Computed values

compound & space group & theory & density ρ at room temperature [g/cm3] & static bulk modulus B0 [GPa] & incompressibility at 0 K [GPa] & incompressibility at room temperature [GPa] & Cp(300 K) [J/(mol K)] & specific heat capacity at room temperature [J/(g K)] & experiment \\
\hline
rhombohedral Bi3SbTe6 & R-3m & r²SCAN+rVV10 & 7.19 & 28 & 27 & 24 & 249 & 0.164 & - \\
orthorhombic Cu3BaO4 & Cmmm & r2SCAN & 5.37 & 64 & 62 & 61 & 168.0 & 0.429 & - \\
shandite In2Co3S2 & - & r2SCAN & 6.92 & 87 & 84 & 80 & 162.4 & 0.345 & - \\
SrCuO2 & Cmcm & r2SCAN & 5.26 & 92 & 89 & 87 & 85.2 & 0.466 & density 5.32 g/cm³ (single crystal, X-ray density) \\
palmierite-type V2Ba3O8 & - & r2SCAN & 5.07 & 78 & 76 & 72 & 260 & 0.406 & density 5.14 g/cm³ (hexagonal, 298 K) \\
rhombohedral Bi & R-3m & r²SCAN+rVV10 & 9.66 & 31 & 31 & 28 & 25.0 & 0.120 & density 9.8 g/cm³ (rhombohedral, 298 K), bulk modulus 31.5 GPa (298 K, isothermal), heat capacity 25.1 J/(mol K) (300 K) \\